Compound & Space group & Method & Result \\
\hline
monoclinic NaCaSiO$_{3}$(OH) & P2$_{1}$, No. 4 & r2SCAN with spin–orbit coupling & spin splitting ΔE$_{VB}$ 1 meV; spin-orbit-induced spin splitting in the conduction band 0.00 meV \\
CaYCu2Ge2 & P-3m1 & DFT (r2SCAN) & visible light transmission (VLT) through a 10 nm film 39 %; width of the hyperbolic region 0.05 eV; mean interband ε″ (800–2500 nm) 31 \\